First-principles data

Formula & Symmetry & Method & Remark & Result \\
\hline
tetragonal SnMgSc2C & P4/mmm & DFT-r2SCAN & - & energy above hull (E_hull) 0.0 meV atom⁻¹; energy of cohesion 4.80 eV per atom; density of states at the Fermi energy 0.09 per eV per atom; band-structure Sommerfeld coefficient γ_band 1.10 mJ/(mol K²); ρ 4.50 g cm⁻³; formation energy with SOC -0.675 eV per atom \\
tetragonal NiThSi & I41md & DFT-r2SCAN & - & energy above hull (E_hull) 0.0 meV atom⁻¹; energy of cohesion 5.92 eV per atom; density of states at the Fermi energy 0.76 per eV per atom; band-structure Sommerfeld coefficient γ_band 5.40 mJ/(mol K²); ρ 9.09 g cm⁻³; formation energy with SOC -0.846 eV per atom \\
cubic ZnRu2Mo & Fm-3m & DFT-r2SCAN & - & energy above hull (E_hull) 0.0 meV atom⁻¹; energy of cohesion 5.04 eV per atom; density of states at the Fermi energy 0.19 per eV per atom; band-structure Sommerfeld coefficient γ_band 1.80 mJ/(mol K²); ρ 10.78 g cm⁻³ \\
amorphous Fe79B13P8 & - & DFT-r2SCAN & a learned potential made the glass & vibrational entropy at 300 K 3.18 k_B per atom; zero point energy EZP 45.4 meV atom⁻¹ \\